Computed values

Formula	Symmetry	System	Functional	Remark	Result
Os2YSi2	I4/mmm, tetragonal	-	r²SCAN	-	vibrational free energy (50 K) 43 meV/atom; vibrational free energy (100 K) 40 meV/atom; vibrational free energy (200 K) 25 meV/atom; vibrational free energy (298 K) 0.0 meV/atom; vibrational free energy (600 K) -116 meV/atom; vibrational free energy (1000 K) -328 meV/atom
BaSi7P10	P1, triclinic	substitutional La impurity at the Ba site (LaBa), in the growth that favours it most	r2SCAN with HSE06 band edges	-	formation energy with Fermi level in mid gap 0.19 eV
a-SiO2/largely crystalline HfO2 with a dipole layer of mixed oxide, 75% Sm plus 25% Ta	-	-	r2SCAN with HSE06's opening	a learned potential made the glass; 4f levels left out	calculated slab gap 4.966 eV
Pt3O4	Pm-3n, cubic	-	r²SCAN	-	rms displacement along one axis at 0 K (Pt) 0.026 Å; rms displacement along one axis at 0 K (O) 0.056 Å
CoNiCa2N2	Pmmm, orthorhombic	-	GGA-PBEsol	-	largest atomic moment 0.80 μB; magnetisation 0.00 T; size of the spin polarisation at Fermi level 0.00 %; lead of parallel spins over the best other order -21 meV per magnetic atom
Ir2Ta2Mg	P4/mbm, tetragonal	-	r²SCAN	-	mean interband ε2 from 800 to 2500 nm 33
GaCo4	I4/m, tetragonal	-1.2% biaxial strain in the (001) plane	GGA-PBEsol	-	calculated band gap 0.0 eV
W5Si3	I4/mcm, tetragonal	Se at infinite dilution	r²SCAN	it replaces Si	heat of solution at saturation 3.60 eV; change of volume 2.6 Å³ per solute atom
Pt5Pd4Rh	P4/mmm, tetragonal	-	r²SCAN	metallic, and in good metals electrons carry most of the heat	bulk over shear modulus 3.15; longitudinal sound speed 4.40 km/s; transverse sound speed 2.08 km/s; mean sound speed 2.34 km/s; Debye temperature 282 K; minimum lattice thermal conductivity 0.78 W/(m K)
ordered AuIn0.8Al0.2	P1, triclinic	-	r²SCAN	-	nearest neighbours (Au–Al) 2.50 Å; nearest neighbours (Au–In) 2.79 Å
Ni3Cu5Zn5Ga2	P4mm	-	r²SCAN	-	volume 12 Å³ per atom
W2GeC	P63/mmc, hexagonal	-	GGA-PBEsol	-	lowest optical phonon at the zone centre (negative if imaginary) 56.22 cm⁻¹
rhombohedral KNdS2(10-14)/tetragonal ZnSnAs2(110) heterojunction	-	-	r2SCAN+rVV10 with HSE06 band edges	4f levels left out	valence offset (film less substrate) -1.21 eV; conduction offset (film less substrate) 1.22 eV
MgZrCo	Cmcm	(001) surface, 11.9 Å film	r2SCAN+rVV10	-	calculated band gap 0.0 eV
γ-Ca2SiO4	Pnma	interstitial O, in the growth that favours it most	r2SCAN with HSE06 band edges	-	formation energy with Fermi level at valence band top (charge +1) 1.33 eV; formation energy with Fermi level at valence band top (charge 0) 2.30 eV; formation energy with Fermi level at valence band top (charge -1) 4.90 eV; formation energy with Fermi level at valence band top (charge -2) 8.26 eV
Pd2B	Pnnm	B and Pd on each other's sites, charge: 0	r²SCAN	-	energy to exchange two nearby atoms 5.46 eV